Calculated properties

1. orthorhombic lithium chromium molybdenum oxide (LiCrMoO4) (C222_1): r²SCAN+U largest atomic magnetic moment 2.40 μ_B, magnetization 0.00 T, energy advantage of parallel spin alignment over the best alternative arrangement -36 meV per magnetic atom